Computed values

- CuLa5Ni4O20Sr5 (P1, no. 1): r2SCAN+U Cu atomic magnetic moment μ(Cu) -0.83 Bohr magnetons
- MnNa2S6Sb2 (C2/m, no. 12): r²SCAN Mn atomic magnetic moment μ(Mn) 3.63 Bohr magnetons
- Sr2MnGaSe5 (Cmc21): r2SCAN+rVV10 Mn atomic magnetic moment μ(Mn) 3.97 Bohr magnetons
- Cr2Li3PuSe6 (C2/m, no. 12): r²SCAN Cr atomic magnetic moment μ(Cr) 3.03 Bohr magnetons, Pu atomic magnetic moment μ(Pu) 4.77 Bohr magnetons
- EuPtCd (Pnma): r²SCAN Eu atomic magnetic moment μ(Eu) 6.76 Bohr magnetons, Pt atomic magnetic moment μ(Pt) -0.06 Bohr magnetons
- Co5MnTi6 (Immm, no. 71): r²SCAN Mn atomic magnetic moment μ(Mn) 0.54 Bohr magnetons
- Ca4RhSb (C2/c, no. 15): r²SCAN Rh atomic magnetic moment μ(Rh) 0.06 Bohr magnetons
- Fr3Mn2O8 (R-3m, no. 166): r2SCAN+U Mn atomic magnetic moment μ(Mn) 0.49 Bohr magnetons
- IrLaO6Ra2 (Fm-3m, no. 225): r²SCAN Ir atomic magnetic moment μ(Ir) 0.87 Bohr magnetons, O atomic magnetic moment μ(O) 0.12 Bohr magnetons
- Ir5MnSc6 (Cmmm, no. 65): r²SCAN Mn atomic magnetic moment μ(Mn) 4.03 Bohr magnetons
- CsCmO3 (Pm-3m, no. 221): r²SCAN μCm 5.38 Bohr magnetons, O atomic magnetic moment μ(O) -0.30 Bohr magnetons
- BaBiPt (P6_3/mmc, no. 194): r2SCAN+rVV10 Pt atomic magnetic moment μ(Pt) 0.09 Bohr magnetons, Bi atomic magnetic moment μ(Bi) 0.04 Bohr magnetons
- Pt8Rh2Sb (C2/m, no. 12): r²SCAN Rh atomic magnetic moment μ(Rh) 0.88 Bohr magnetons
- CaI6U (C2/c, no. 15): r2SCAN+rVV10 U atomic magnetic moment μ(U) 2.08 Bohr magnetons
- B6CrTa2 (P6/mmm, no. 191): r²SCAN Cr atomic magnetic moment μ(Cr) 2.40 Bohr magnetons
- Cu3Mn4O12Th (Im-3, no. 204): r2SCAN+U Cu atomic magnetic moment μ(Cu) -0.63 Bohr magnetons, Mn atomic magnetic moment μ(Mn) 3.12 Bohr magnetons, O atomic magnetic moment μ(O) -0.11 Bohr magnetons
- Sr2LuIrO6 (P21/c): r²SCAN Ir atomic magnetic moment μ(Ir) 0.85 Bohr magnetons
- Li2TcO4 (I-42d): r²SCAN Tc atomic magnetic moment μ(Tc) 0.41 Bohr magnetons, O atomic magnetic moment μ(O) 0.06 Bohr magnetons
- CrH6Mg2 (Fm-3m, no. 225): r²SCAN Cr atomic magnetic moment μ(Cr) 1.42 Bohr magnetons
- CdMn7O12 (Im-3, no. 204): r2SCAN+U O atomic magnetic moment μ(O) -0.04 Bohr magnetons
- Mn3Rh4Sn (I4/mmm, no. 139): r²SCAN Rh atomic magnetic moment μ(Rh) 0.48 Bohr magnetons, Sn atomic magnetic moment μ(Sn) -0.04 Bohr magnetons
- Mo3Mn3C (Fd-3m): r²SCAN Mo atomic magnetic moment μ(Mo) -0.15 Bohr magnetons, C atomic magnetic moment μ(C) 0.04 Bohr magnetons
- CaNbO7Si2 (C2, no. 5): r²SCAN Nb atomic magnetic moment μ(Nb) 0.48 Bohr magnetons
- CrF6FeTl (Cc, no. 9): r2SCAN+U Fe atomic magnetic moment μ(Fe) 3.49 Bohr magnetons, Cr atomic magnetic moment μ(Cr) 2.41 Bohr magnetons
- CuLa4Se3 (P2/c, no. 13): r2SCAN+rVV10 Cu atomic magnetic moment μ(Cu) 0.04 Bohr magnetons
- Rb3CeAc2S6 (C2/m): r2SCAN+rVV10 Ce atomic magnetic moment μ(Ce) 1.00 Bohr magnetons
- ordered W0.75Mo0.25Fe2 (P3m1, no. 156): r²SCAN Mo atomic magnetic moment μ(Mo) 0.29 Bohr magnetons
- CeOSe2V (C2/m, no. 12): r²SCAN Ce atomic magnetic moment μ(Ce) 0.75 Bohr magnetons
- C8H12CuN18O6 (P-1, no. 2): r2SCAN+rVV10 Cu atomic magnetic moment μ(Cu) 0.68 Bohr magnetons
- MnRhZn6 (P-6m2, no. 187): r²SCAN Mn atomic magnetic moment μ(Mn) 3.66 Bohr magnetons, Rh atomic magnetic moment μ(Rh) 0.06 Bohr magnetons
- Co7Mn (Fm-3m, no. 225): r²SCAN Mn atomic magnetic moment μ(Mn) 3.31 Bohr magnetons
- C24H22CuN4O8 (P-1, no. 2): r2SCAN+rVV10 Cu atomic magnetic moment μ(Cu) 0.66 Bohr magnetons